Hf₆Rh₇Al₁₆ [Fm-3m] was studied in r2SCAN meta-GGA, where its energy above the ground-state hull equals 0.0 meV/atom, its atomisation energy per atom equals 5.47 eV atom⁻¹, its total DOS at the Fermi energy equals 0.55 per eV per atom, its γ_bare equals 37.4 mJ/(mol K²), its ρ_calc equals 8.10 g/cc and its ΔE_f with SOC equals -0.861 eV atom⁻¹.

Within r2SCAN+U, CoFeCrO₄ [Imma] is found to have a C_v(50 K) of 10.5 J/(mol K), a C_v(100 K) of 42.0 J/(mol K), a C_v(200 K) of 100.1 J/(mol K), a C_v(298 K) of 130.9 J/(mol K), a C_v(600 K) of 161.7 J/(mol K) and a C_v(1000 K) of 169.4 J/(mol K).

Within r2SCAN meta-GGA, Ca₅MgGa₄ [P4/mmm] is found to have an energy above the ground-state hull of 59 meV/atom, an atomisation energy per atom of 2.75 eV atom⁻¹, a total DOS at the Fermi energy of 0.48 per eV per atom, a γ_bare of 11.3 mJ/(mol K²) and a ρ_calc of 3.27 g/cc.

MgPt₂Si [Cmcm] was studied in r2SCAN meta-GGA, where its energy above the ground-state hull equals 13 meV/atom, its atomisation energy per atom equals 5.26 eV atom⁻¹, its total DOS at the Fermi energy equals 0.22 per eV per atom, its γ_bare equals 2.08 mJ/(mol K²), its ρ_calc equals 11.93 g/cc and its ΔE_f with SOC equals -0.796 eV atom⁻¹.

MgZrN₂ [I4₁/amd] was studied in r2SCAN, harmonic, at constant volume, where its r²SCAN-calculated harmonic lattice heat capacity C_v at 298 K equals 76.0 J/(mol K).

Within PBEsol+DMFT, MgTi₂Pd₃ [P4/mmm] is found to have a Sommerfeld constant of 18.744 mJ/(mol K²).

Within harmonic phonons in HSE06 (as a correction to r2SCAN's), Ag₂MgGeO₄ [I-4] is found to have a vibrational contribution to the entropy at T = 298 K at the HSE06 level of 212.8 J/(mol K), a harmonic vibrational specific heat C_v at T = 298 K calculated with HSE06 of 157.6 J/(mol K), a first phononic band gap edge ratio ω_top/ω_bottom from HSE06 (1 when there is no gap) of 1.02, an ω_max(Γ) (HSE06, no LO-TO splitting) of 780 1/cm, a HSE06 imaginary soft-mode frequency (most negative value, 0 if none) of 0 1/cm and a lowest HSE06 optical phonon frequency at Γ (negative if imaginary) of 51 1/cm.

Within PBEsol+DMFT, Y₂PdAg [P4/mmm] is found to have a Sommerfeld constant of 7.048 mJ/(mol K²).

La2AgS4 [P21/c] was studied in r2SCAN meta-GGA, where its vib. entropy (50 K) equals 37.1 J/(mol K), its vib. entropy (100 K) equals 95.2 J/(mol K), its vib. entropy (200 K) equals 187.6 J/(mol K), its vib. entropy (298 K) equals 250.6 J/(mol K), its vib. entropy (600 K) equals 368.2 J/(mol K) and its vib. entropy (1000 K) equals 456.4 J/(mol K).

Within r2SCAN meta-GGA, Ca₃C₃Se [P-6m2] is found to have a C_v(50 K) of 34.3 J/(mol K), a C_v(100 K) of 82.6 J/(mol K), a C_v(200 K) of 122.5 J/(mol K), a C_v(298 K) of 137.9 J/(mol K), a C_v(600 K) of 158.9 J/(mol K) and a C_v(1000 K) of 167.3 J/(mol K).

non-crystalline Zr-Ta-O (cation ratio Zr:Ta = 72:28) was studied in r2SCAN+rVV10 (remark: a learned potential made the glass), where its vibrational entropy S_vib at 300 K equals 2.30 k_B per atom and its zero point energy E_ZP equals 69.5 meV/atom.

Within PBEsol+DMFT, a (110)-oriented MoPt₂Ag surface [P4/mmm] (3.9 Å film) is found to have a Sommerfeld constant of 7.556 mJ/(mol K²).